Calculated properties

PBEsol gives Cr$_{6}$N$_{2}$AsP in I$\bar{4}$2m, No. 121 (remark: doubtful; another spin order may be lower) a magnetic moment per formula unit of 0.68 μB.

PBEsol gives Fe3NiSi2 in Amm2 (remark: another spin order may be lower) a magnetic moment per formula unit of 4.82 μB.